Compound; Symmetry; Functional; Result
Ca2CdAsSb; Cmc21; DFT-PBEsol; "unit cell volume (20 atoms) 538.1 Å³; volume per atom 26.90 Å³"
WMo3; P-1; DFT-PBEsol; "volume of the conventional unit cell 123.1 Å³; number of formula units Z 2"
changchengite (IrBiS); -; DFT-r2SCAN; "conventional cell volume 237.2 Å³; number of atoms in the cell 12; volume per atom 19.77 Å³"
MgAu4P2; P42/mnm; DFT-PBEsol; conventional cell volume (14 atoms) 251.4 Å³